Computed values

HSE06+BSE predicts that Cd4TaNbO9 in P3c1 has an index of refraction at 589 nm (excitons included) of 2.194.